DFT results

[DFT (r2SCAN)] petzite Ag3AuTe2: energy above the convex hull = 1 meV atom⁻¹, cohesive energy (E_coh) = 2.86 eV/atom, theoretical density = 8.98 g cm⁻³, formation energy per atom including spin-orbit coupling = -0.089 eV/atom [experiment: density 9.214 g/cm³ (petzite, 298 K, X-ray density)]
[r2SCAN+rVV10] Ag2InGaTe4 [No. 121]: energy above the convex hull = 18 meV atom⁻¹, cohesive energy (E_coh) = 3.05 eV/atom, theoretical density = 5.96 g cm⁻³, formation energy per atom including spin-orbit coupling = -0.289 eV/atom
[DFT (r2SCAN)] Ag2CdO4 [No. 88]: energy above the convex hull = 0.0 meV atom⁻¹, cohesive energy (E_coh) = 3.06 eV/atom, theoretical density = 7.52 g cm⁻³
[DFT (r2SCAN)] Tl2ScF5 [No. 15]: energy above the convex hull = 0.0 meV atom⁻¹, cohesive energy (E_coh) = 4.69 eV/atom, theoretical density = 6.38 g cm⁻³, formation energy per atom including spin-orbit coupling = -3.063 eV/atom
[r2SCAN+rVV10] C21H14N2O3 [No. 4]: energy above the convex hull = 241 meV atom⁻¹, cohesive energy (E_coh) = 5.41 eV/atom, theoretical density = 1.46 g cm⁻³
[DFT (r2SCAN)] Zr2PdPtSn2 [No. 6]: energy above the convex hull = 1 meV atom⁻¹, cohesive energy (E_coh) = 5.62 eV/atom, theoretical density = 9.28 g cm⁻³, formation energy per atom including spin-orbit coupling = -1.005 eV/atom
[DFT (r2SCAN)] NaTlZrF6 [No. 163]: energy above the convex hull = 42 meV atom⁻¹, cohesive energy (E_coh) = 4.93 eV/atom, theoretical density = 4.24 g cm⁻³, formation energy per atom including spin-orbit coupling = -3.337 eV/atom
[DFT (r2SCAN)] DyAgSe2 [No. 19] (remark: 4f levels left out): energy above the convex hull = 10 meV atom⁻¹, theoretical density = 7.18 g cm⁻³ [experiment: density 7.12 g/cm³ (orthorhombic, AgErSe2 type, X-ray)]
[r2SCAN+rVV10] Ba3CaP2Cl2 [No. 8]: energy above the convex hull = 31 meV atom⁻¹, cohesive energy (E_coh) = 4.29 eV/atom, theoretical density = 3.75 g cm⁻³
[DFT (r2SCAN)] SrHfSi3O9 [No. 188]: energy above the convex hull = 2 meV atom⁻¹, cohesive energy (E_coh) = 6.70 eV/atom, theoretical density = 4.31 g cm⁻³, formation energy per atom including spin-orbit coupling = -3.292 eV/atom
[r2SCAN+U+rVV10] Cs3Tl3VBr8 [R-3m]: energy above the convex hull = 89 meV atom⁻¹, theoretical density = 4.55 g cm⁻³, formation energy per atom including spin-orbit coupling = -1.345 eV/atom
[DFT (r2SCAN)] BaNb2O6 [No. 51]: energy above the convex hull = 36 meV atom⁻¹, cohesive energy (E_coh) = 6.63 eV/atom, theoretical density = 5.48 g cm⁻³ [experiment: BaNb2O6 (orthorhombic): density 5.44 g/cm³ (298 K)]
[DFT (r2SCAN)] Sr3Al2ZrO8 [P-3m1]: energy above the convex hull = 71 meV atom⁻¹, cohesive energy (E_coh) = 6.24 eV/atom, theoretical density = 4.56 g cm⁻³
[r2SCAN+rVV10] Cs2MgBr3Cl [Immm]: energy above the convex hull = 11 meV atom⁻¹, cohesive energy (E_coh) = 3.35 eV/atom, theoretical density = 3.92 g cm⁻³
[r2SCAN+U+rVV10] Cs2WI2Cl4 [I4/mmm]: energy above the convex hull = 11 meV atom⁻¹, theoretical density = 4.55 g cm⁻³
[DFT (r2SCAN)] Cs2GaH3P4O14 [No. 14]: energy above the convex hull = 0.0 meV atom⁻¹, cohesive energy (E_coh) = 4.86 eV/atom, theoretical density = 3.36 g cm⁻³